## La3Ni2Cu2Si4 (space group Immm)
DFT-r2SCAN results
convex hull distance ΔE_hull: 3 meV per atom
cohesive energy: 5.04 eV atom⁻¹
density of states at the Fermi energy: 0.67 per eV per atom
Sommerfeld parameter γ from the bare DOS at EF: 17.3 mJ/(mol K²)
crystallographic density Dx: 6.17 g/cm³

## Sn-substituted Ni₃Al (2 of 5 Al sites)
DFT-r2SCAN results
reaction volume change ΔV/V0 (elements → compound): -10.82 %
formation energy: -0.3044 eV/atom
ΔE vs. competing phases: 0.0167 eV/atom

## amorphous Zr79La21 oxynitride with 11% N
r2SCAN+rVV10 results
remark: a learned potential made the glass
vibrational entropy at 300 K: 2.45 k_B per atom
E_ZPE: 64.3 meV per atom

## Fe₃NiS₆ (space group #148)
PBEsol+DMFT results
γ: 51.22 mJ/(mol K²)

## Sc6Mg5Zn (space group Cmmm)
DFT-r2SCAN results
convex hull distance ΔE_hull: 18 meV per atom
cohesive energy: 2.93 eV atom⁻¹
density of states at the Fermi energy: 0.98 per eV per atom
Sommerfeld parameter γ from the bare DOS at EF: 27.8 mJ/(mol K²)
crystallographic density Dx: 2.82 g/cm³

## GdCoGa2 (space group Cmmm)
PBEsol+DMFT at 600 K with a fixed double counting results
magnetic-ion contribution to the states at the poorer edge of the DMFT gap (0 if there is no gap or a wide band sets it): 0.00 %
electronic heat capacity coefficient by DMFT: 10.4 mJ/(mol K²)

## MgHf3Ir4 (space group R-3m)
DFT-r2SCAN results
convex hull distance ΔE_hull: 55 meV per atom
cohesive energy: 7.09 eV atom⁻¹
density of states at the Fermi energy: 0.66 per eV per atom
Sommerfeld parameter γ from the bare DOS at EF: 12.32 mJ/(mol K²)
crystallographic density Dx: 16.27 g/cm³
energy of formation including the spin-orbit interaction: -0.918 eV atom⁻¹

## Tl₂B₁₂H₁₂ (thallium dodecahydro-closo-dodecaborate) (space group #202)
DFT-r2SCAN results
heat capacity Cv at 50 K: 75 J/(mol K)
heat capacity Cv at 100 K: 94 J/(mol K)
heat capacity Cv at 200 K: 153 J/(mol K)
heat capacity Cv at 298 K: 250 J/(mol K)
heat capacity Cv at 600 K: 437 J/(mol K)
heat capacity Cv at 1000 K: 536 J/(mol K)

## Sc₆Ru₅Rh (space group #71)
DFT-r2SCAN results
convex hull distance ΔE_hull: 0.0 meV per atom
cohesive energy: 5.75 eV atom⁻¹
density of states at the Fermi energy: 0.58 per eV per atom
Sommerfeld parameter γ from the bare DOS at EF: 16.3 mJ/(mol K²)
crystallographic density Dx: 7.45 g/cm³

## MnFeI₆ (space group #12)
r2SCAN+U+rVV10 results
convex hull distance ΔE_hull: 118 meV per atom
density of states at the Fermi energy: 0.66 per eV per atom
Sommerfeld parameter γ from the bare DOS at EF: 12.48 mJ/(mol K²)
crystallographic density Dx: 5.07 g/cm³
energy of formation including the spin-orbit interaction: -0.364 eV atom⁻¹

## RhAgTe₄ (space group #10)
PBEsol+DMFT results
γ: 5.004 mJ/(mol K²)

## Fe₂Co₂Al₇ (space group #12)
PBEsol+DMFT results
γ: 36.84 mJ/(mol K²)